DFT results

r²SCAN run on tetragonal LiMg6GaO8 (space group P4/mmm) finished: cell volume V (Z = 1) = 147.0 Å³
MACE-MPA-0 (machine-learned potential) run on Ba2RuNbO6 (space group P4/mmm) finished: cell volume V (10 atoms) = 140.5 Å³
LDA run on Nb3Ti3Ge2Si (space group P-62m) finished: cell volume V (Z = 1) = 139.5 Å³, volume per atom = 15.50 Å³
revPBE+D3 run on cubic GdRh (space group Pm-3m) finished: cell volume V = 39.10 Å³, number of formula units Z = 1, volume per atom = 19.55 Å³
r2SCAN+rVV10 run on orthorhombic BiIn2Se4 (space group Imma) finished: cell volume V (28 atoms) = 816.5 Å³, volume per atom = 29.16 Å³
r²SCAN run on Na2Li2Zn2Se3S (space group Cm) finished: cell volume V (20 atoms) = 403.6 Å³
PET-OMat-S (machine-learned potential) run on Mg3TeS2 (space group Cmc21) finished: cell volume V (Z = 4) = 631.3 Å³
r2SCAN+rVV10 run on triclinic CuAlSnF7 (space group P1) finished: cell volume V (20 atoms) = 242.0 Å³